DFT results

| Crystal | Space group | Theory | Result |
|---|---|---|---|
| C3H3O2N4I | P-1, #2 | HSE06 hybrid DFT | calculated bandgap energy 3.00 eV |
| ScNiRu2B | P4/mmm | r2SCAN meta-GGA | plasma frequency ωp 4.12 eV; rms electron group velocity at EF 3.78 ×10⁵ m/s; ρλ 12.7 ×10⁻¹⁶ Ω m²; lowest free-carrier plasma energy 2.60 eV; maximum Drude plasma frequency 4.69 eV; ρ × λ (best axis) 10.1 ×10⁻¹⁶ Ω m² |
| SnHf7O16 | P1, #1 | r2SCAN meta-GGA | heat of formation -3.53 eV per atom |
| BiMnCrO6 | P42nm | r2SCAN+U shifted to the HSE06 gap | n∞ 2.54; ion-clamped dielectric constant 6.44; real refractive index (589 nm) 2.86; long-wavelength refractive-index anisotropy 0.194; birefringence Δn at 589 nm 0.111; direct optical absorption onset E_onset at 1 μm⁻¹ 2.02 eV |
| InMgLa3 | C2/m, #12 | r2SCAN meta-GGA | mean atomic volume 32.6 A^3/atom |
| RbLi6B2O6F | Pnma, #62 | r2SCAN meta-GGA | calculated Eg (direct) 5.24 eV |
| BaMn2(PO4)2 | R-3 | r2SCAN+SOC | anisotropy constant K 0.19 MJ/m³; magnetic anisotropy energy (MAE) 0.098 meV per magnetic atom |
| CuTa2 | I4/mmm, #139 | r2SCAN meta-GGA | Ta 5d contribution to N(EF) in states per eV per Ta atom 0.82; Cu 3d contribution to N(EF) in states per eV per Cu atom 0.11 |